DFT results

[self-consistent phonons (a learned potential corrected by r2SCAN+rVV10, on DFT's structure as the potential relaxed it when warm)] kesterite Ag2ZnGeS4 (space group I-4), temperature: 300: vibrational free energy at 300 K from SCPH with an r2SCAN-corrected potential = -23.0 meV per atom, vibrational entropy at 300 K from SCPH with an r2SCAN-corrected machine-learning potential = 276.0 J/(mol K), temperature above which the structure is dynamically stable by SCPH with a machine-learning potential corrected to r2SCAN = 0.0 K, anharmonicity measure σ^A at 300 K without zero-point motion (SCPH, r2SCAN-corrected potential) = 0.28 [experiment: Ag2ZnGeS4 (phase not stated): standard entropy = 336.3 J/(mol K) (298.15 K, from equilibrium with GeS, GeS2 and ZnS, extrapolated from about 500 K, EMF of galvanic cells)]
[self-consistent phonons (a learned potential corrected by r2SCAN+rVV10, on DFT's structure as the potential relaxed it when warm)] triclinic Tl2ReTcS4 (space group P1, No. 1), temperature: 300: vibrational free energy at 300 K from SCPH with an r2SCAN-corrected potential = -24.2 meV per atom, vibrational entropy at 300 K from SCPH with an r2SCAN-corrected machine-learning potential = 283.2 J/(mol K), anharmonicity measure σ^A at 300 K without zero-point motion (SCPH, r2SCAN-corrected potential) = 0.20
[self-consistent phonons (a learned potential corrected by r2SCAN, on DFT's structure as the potential relaxed it when warm)] rhombohedral BiGaO3 (space group R3c, No. 161), temperature: 300: vibrational free energy at 300 K from SCPH with an r2SCAN-corrected potential = 22.7 meV per atom, vibrational entropy at 300 K from SCPH with an r2SCAN-corrected machine-learning potential = 115.0 J/(mol K), temperature above which the structure is dynamically stable by SCPH with a machine-learning potential corrected to r2SCAN = 0.0 K, anharmonicity measure σ^A at 300 K without zero-point motion (SCPH, r2SCAN-corrected potential) = 0.26
[self-consistent phonons (a learned potential corrected by r2SCAN, on DFT's structure as the potential relaxed it when warm)] trigonal CaLaAgF6 (space group P3, No. 143), temperature: 300: vibrational free energy at 300 K from SCPH with an r2SCAN-corrected potential = -1.9 meV per atom, vibrational entropy at 300 K from SCPH with an r2SCAN-corrected machine-learning potential = 253.8 J/(mol K), anharmonicity measure σ^A at 300 K without zero-point motion (SCPH, r2SCAN-corrected potential) = 0.32
[self-consistent phonons (a learned potential corrected by r2SCAN+rVV10, on DFT's structure as the potential relaxed it when warm)] trigonal LiIrSe2 (space group P-3m1, No. 164), temperature: 300: vibrational free energy at 300 K from SCPH with an r2SCAN-corrected potential = -10.0 meV per atom, vibrational entropy at 300 K from SCPH with an r2SCAN-corrected machine-learning potential = 120.0 J/(mol K), temperature above which the structure is dynamically stable by SCPH with a machine-learning potential corrected to r2SCAN = 0.0 K, anharmonicity measure σ^A at 300 K without zero-point motion (SCPH, r2SCAN-corrected potential) = 0.18
[self-consistent phonons (a learned potential corrected by r2SCAN, on DFT's structure as the potential relaxed it when warm)] trigonal CuScS2 (space group P3m1, No. 156), temperature: 300: vibrational free energy at 300 K from SCPH with an r2SCAN-corrected potential = -4.9 meV per atom, vibrational entropy at 300 K from SCPH with an r2SCAN-corrected machine-learning potential = 115.6 J/(mol K), temperature above which the structure is dynamically stable by SCPH with a machine-learning potential corrected to r2SCAN = 0.0 K, anharmonicity measure σ^A at 300 K without zero-point motion (SCPH, r2SCAN-corrected potential) = 0.29
[self-consistent phonons (a learned potential corrected by r2SCAN, on DFT's structure as the potential relaxed it when warm)] brownmillerite-type Sr2In2O5, temperature: 300: vibrational free energy at 300 K from SCPH with an r2SCAN-corrected potential = 12.5 meV per atom, vibrational entropy at 300 K from SCPH with an r2SCAN-corrected machine-learning potential = 228.6 J/(mol K), temperature above which the structure is dynamically stable by SCPH with a machine-learning potential corrected to r2SCAN = 0.0 K, anharmonicity measure σ^A at 300 K without zero-point motion (SCPH, r2SCAN-corrected potential) = 0.23
[self-consistent phonons (a learned potential corrected by r2SCAN+rVV10, on DFT's structure as the potential relaxed it when warm)] tetragonal AgMg2InTe4 (space group I-42m, No. 121), temperature: 300: vibrational free energy at 300 K from SCPH with an r2SCAN-corrected potential = -51.8 meV per atom, vibrational entropy at 300 K from SCPH with an r2SCAN-corrected machine-learning potential = 342.4 J/(mol K), temperature above which the structure is dynamically stable by SCPH with a machine-learning potential corrected to r2SCAN = 0.0 K, anharmonicity measure σ^A at 300 K without zero-point motion (SCPH, r2SCAN-corrected potential) = 0.27
[self-consistent phonons (a learned potential corrected by r2SCAN+rVV10, on DFT's structure as the potential relaxed it when warm)] tetragonal AgZnInTe3 (space group I-42d, No. 122), temperature: 300: vibrational free energy at 300 K from SCPH with an r2SCAN-corrected potential = -60.8 meV per atom, vibrational entropy at 300 K from SCPH with an r2SCAN-corrected machine-learning potential = 271.2 J/(mol K), temperature above which the structure is dynamically stable by SCPH with a machine-learning potential corrected to r2SCAN = 0.0 K, anharmonicity measure σ^A at 300 K without zero-point motion (SCPH, r2SCAN-corrected potential) = 0.28